Computed values

Q: What does PET-OMAD-S (machine-learned potential) give for AlH3 (space group R-3c)?
A: The cell volume V (hexagonal axes) is 193.0 Å³ and the number of atoms in the cell is 24.

Q: What does r2SCAN meta-GGA give for W2Ru3Ir3 (space group Pm)?
A: The cell volume V (8 atoms) is 113.7 Å³ and the volume per atom is 14.21 Å³.

Task: estimate the r2SCAN meta-GGA result for Ga3Ho (space group P63/mmc).
Answer: unit cell volume (24 atoms) 448.8 Å³

Task: estimate the MS1 result for Mg2BaO3 (space group Immm).
Answer: cell volume (Z = 2) 159.8 Å³